TcSc₃ (P6₃/mmc) by r2SCAN → total magnetic moment per formula unit 0.00 μB
CrNbTaN₃ (Imm2) by LDA (remark: another spin order may be lower) → magnetic moment 2.25 μB/formula unit
AlHg₂CuTe₄ (I4̄) by HSE06 → total spin moment per formula unit 0.00 μB
Mn₃Fe₅ (I4/mmm) by PBEsol+SOC (remark: another spin order may be lower) → magnetic moment 13.05 μB/formula unit
Ru₃Sc₅ (P4/mmm) by r2SCAN → total magnetic moment per formula unit 0.00 μB
NiCoMn₂ (Pmmm) by r2SCAN (remark: another spin order may be lower) → magnetic moment per formula unit 1.32 μB
ZrO₂ (P2₁/m) by r²SCAN+rVV10 → magnetic moment per formula unit 0.00 μB
TiAl₂O₅ (C2/c) by r2SCAN → total magnetic moment per formula unit 0.00 μB